Simulation summary

[r2SCAN+rVV10] sodium silver neptunium telluride Na3AgNp2Te6 (space group C2/m): volume = 30.8 Å³/atom
[rigid-ion Morse (force field)] scandium zinc aluminum oxide ScZnAlO4 (space group R3m), +1.2% uniaxial strain along [0001]: volume = 10.7 Å³/atom
[r²SCAN] potassium silver vanadium fluoride KAg11V12F72 (space group C2/m): volume = 14.3 Å³/atom
[r²SCAN] strontium arsenide Sr3As2 (space group Fdd2): volume = 36.9 Å³/atom